DFT results

## half-Heusler LiAlSi
r2SCAN results
remark: signs depend on the cell's orientation
piezoelectric stress constant (e14): 0.48 C/m2

## Hf3O3N2 (Cmc21)
r2SCAN results
remark: signs depend on the cell's orientation
piezoelectric stress constant (e15): -0.25 C/m2
piezoelectric stress constant (e24): -0.11 C/m2
piezoelectric stress constant (e31): -0.42 C/m2
piezoelectric stress constant (e32): -0.12 C/m2
piezoelectric stress constant (e33): -0.87 C/m2

## CdAlAsSe (R3m)
r²SCAN+rVV10 and r²SCAN results
remark: signs depend on the cell's orientation
piezoelectric stress constant (e15): -0.05 C/m2
piezoelectric stress constant (e22): -0.07 C/m2
piezoelectric stress constant (e31): -0.04 C/m2
piezoelectric stress constant (e33): 0.23 C/m2

## Li2In2GeSe6 (Cc)
r²SCAN+rVV10 and r²SCAN results
remark: signs depend on the cell's orientation
piezoelectric stress constant (e11): 0.24 C/m2
piezoelectric stress constant (e12): -0.04 C/m2
piezoelectric stress constant (e13): 0.02 C/m2
piezoelectric stress constant (e15): 0.11 C/m2
piezoelectric stress constant (e24): 0.15 C/m2
piezoelectric stress constant (e26): -0.16 C/m2

## KLaSi(CN2)4 (P21212)
r2SCAN results
remark: signs depend on the cell's orientation
piezoelectric stress constant (e14): 0.00 C/m2
piezoelectric stress constant (e25): 0.01 C/m2
piezoelectric stress constant (e36): -0.12 C/m2

## Ga3AsTe2Se (Cm)
r²SCAN+rVV10 and r²SCAN results
remark: signs depend on the cell's orientation
piezoelectric stress constant (e11): 0.17 C/m2
piezoelectric stress constant (e12): 0.11 C/m2
piezoelectric stress constant (e13): 0.00 C/m2
piezoelectric stress constant (e15): 0.15 C/m2
piezoelectric stress constant (e24): 0.14 C/m2
piezoelectric stress constant (e26): 0.09 C/m2

## Ag2CdSiTe2Se2 (Fmm2)
r²SCAN+rVV10 and r²SCAN results
remark: signs depend on the cell's orientation
piezoelectric stress constant (e15): -0.17 C/m2
piezoelectric stress constant (e24): 0.12 C/m2
piezoelectric stress constant (e31): -0.16 C/m2
piezoelectric stress constant (e32): 0.12 C/m2
piezoelectric stress constant (e33): -0.01 C/m2